DFT results

crystal; space group; case; method; remark; result
LaPtGa2Al4; P4/mmm, no. 123; -; PBEsol+SOC; -; mean density of states in a window of roughly ±0.4 eV centred on EF 0.216 states/eV per atom
MnFe3; P4/mmm; Cr substituting for Mn, 25% Cr; rev-vdW-DF2+SOC; doubtful; "mean density of states in a window of roughly ±0.4 eV centred on EF 1.042 states/eV per atom; total spin magnetic moment of the cell 27.16 μ_B; largest atomic spin magnetic moment 2.293 μ_B; highest atom-resolved orbital moment mL in absolute value 0.050 μ_B"